DFT results

Compound; Symmetry; Case; Theory; Remark; Result
Cs2KAsO4; P21/m; -; r2SCAN + spin-orbit coupling; -; "magnitude of the valence-band spin splitting 0.00 meV; coefficient α of the SOC-induced valence-band spin splitting 0.00 eV Å; energy separation of the spin-split conduction bands 0.00 meV; spin-splitting coefficient α_CB 0.00 eV Å"
MgLaBaSbO6; F-43m; positive charge carriers (holes); HSE06 + spin-orbit coupling; -; "peak thermoelectric power factor per relaxation time at 300 K 32 ×10¹⁰ W/(m K² s); peak thermoelectric power factor per relaxation time at 600 K 56 ×10¹⁰ W/(m K² s); peak thermoelectric power factor per relaxation time at 900 K 69 ×10¹⁰ W/(m K² s)"
layered VLiO2; R-3m; -; rev-vdW-DF2; -; heat of formation -2.41 eV/atom
Ni3PoO6; R3; -; r2SCAN+U; -; "electron eff. mass (ab plane) 0.41 m0; c-axis electron effective mass 0.39 m0"
NiCo2FeMn; Fmm2; ε_biax = -1.2% in the (001) plane; PBEsol; -; "mean density of states in a window of roughly ±0.2 eV centred on E_F 1.475 states/eV per atom; spin polarisation in the vicinity of the Fermi level -16.80 %; largest local spin magnetic moment μ_spin 2.184 μB; ΔE vs. the undeformed cell 4.107 meV/atom; average in-plane stress (tensile positive) -5.397 GPa"
Sn2K2RbCl7; Imm2; -; r2SCAN+rVV10; -; "E_hull 64 meV/atom; E_coh 3.28 eV/atom; crystallographic density D_x 2.70 g/cm^3; formation energy with SOC -1.714 eV/atom"
tantalum dioxide (100) on a calcium monophosphide (10-10) substrate; -; -; r2SCAN+rVV10; this method failed a lab check: work of separation; ideal work of separation 1.64 J m-2
ordered Ba0.5Sr0.5Si2; C2221; -; r2SCAN; -; "EFG V_zz (Ba) 4.42 ×10²¹ V/m²; EFG asymmetry parameter η at the Ba site 0.09; absolute value of eQV_zz/h at the barium nucleus 25.2 MHz; highest-frequency Ba NQR line 12.6 MHz; EFG V_zz (Sr) 2.46 ×10²¹ V/m²; EFG asymmetry parameter η at the Sr site 0.01"
titanium disilicide (021) [Cmcm] on a dysprosium oxytelluride (103) substrate; -; -; r2SCAN+rVV10; -; "minimum atom–atom distance between film and substrate 1.77 Å; interface dipole 1.51 eV"
CuRhV6; Pm-3; -; r2SCAN; -; atomic volume 13.1 Å3/atom
U3InLi3Se8; R-3m; -; r2SCAN; -; magnetic moment on the uranium atom 2.43 μB
Sc6CN2(100) surface; C2/m; top layer ScN, then Sc; r2SCAN; -; "outward relaxation of surface N atoms relative to the slab center -0.07 Å; outward relaxation of surface Sc atoms relative to the slab center -0.08 Å"
UCdPb2O6; P21/c; positive charge carriers (holes); r2SCAN + spin-orbit coupling; -; "thermoelectric power at 600 K and a carrier density of 1e+18 cm⁻³ 715 μV/K; thermoelectric power at 600 K and a carrier density of 1e+19 cm⁻³ 517 μV/K; thermoelectric power at 600 K and a carrier density of 1e+20 cm⁻³ 321 μV/K; thermoelectric power at 600 K and a carrier density of 1e+21 cm⁻³ 139 μV/K"
Ga5InN6; P31m; -; HSE06; -; atomic volume 12.0 Å3/atom
Ca15RuO32; I4/mmm; -; r2SCAN; -; heat of formation -1.91 eV/atom
MoBaF6; P-1; -; r2SCAN+U; -; atomic volume 14.5 Å3/atom
1L-tungsten ditelluride/1L-W0.75Mo0.25Se2; -; -; r2SCAN+rVV10; -; "binding energy between the layers 17.4 meV/Å^2; d_int 3.74 Å; interface dipole -0.0324 eV"
Ir2CuO6; P321; -; r2SCAN; metallic, and in good metals electrons carry most of the heat; "ratio of bulk to shear moduli (K/G) 2.34; speed of sound (longitudinal) 6.28 km s⁻¹; sound velocity v_T (shear mode) 3.27 km s⁻¹; average sound velocity 3.66 km s⁻¹; Debye temperature T_D 505 K; minimum lattice thermal conductivity 1.5 W/(m K)"
Hg2MgTe3; Cmc21; -; HSE06 + spin-orbit coupling; -; "thermoelectric power of the undoped crystal at 600 K with density-of-states scattering -697 μV/K; thermoelectric power of the undoped crystal at 900 K with density-of-states scattering -462 μV/K"
Cr2Ca2N3; C2/m; -; r2SCAN; -; total magnetic moment per atom 0.00 μB per atom
Ga2SbBi; P-4m2; -; r2SCAN; -; atomic volume 30.4 Å3/atom
beta-silicon nitride; -; Si_i center; HSE06; -; FWHM at 300 K of the luminescence from electron capture by a centre of charge +2 0.56 eV
Ga2Au3Cu4; C2/m; -; r2SCAN; -; "400–700 nm absorption cross section per volume of a sphere in water in the small-particle limit 22 μm²/μm³; 700–1350 nm absorption cross section per volume of a sphere in water in the small-particle limit 2.6 μm²/μm³"
ordered TaW0.5Mo1.5; Cmmm; -; r2SCAN; -; electronic DOS at the Fermi energy 0.46 per eV per atom